formula, space group, method, result
magnesium orthotitanate, P-3m1, r²SCAN+D3(BJ)-ATM, unit cell volume 156.9 Å³; number of atoms in the cell 14
Mn5S8, C2/m, DFT (r2SCAN), unit cell volume 476.3 Å³; number of formula units Z 2
InAl3P4, P-4m2, DFT (LDA), unit cell volume 168.6 Å³; number of formula units Z 1; volume per atom 21.08 Å³
B8 aluminum arsenide, -, PBE+D3(BJ), unit cell volume (Z = 2) 71.41 Å³; volume per atom 17.85 Å³
RuPtNiAl3, P4mm, DFT (PBE), unit cell volume 80.72 Å³; number of formula units Z 1
zinc oxide, I4/m, DFT (r2SCAN), unit cell volume 225.9 Å³; number of atoms in the cell 16; volume per atom 14.12 Å³
Nb3VO10, P1, SevenNet-0+D3(BJ) (machine-learned potential), unit cell volume 166.5 Å³; number of formula units Z 1; volume per atom 11.89 Å³
Cu3Ag, I4/mmm, r²SCAN+SOC, unit cell volume 103.5 Å³; number of formula units Z 2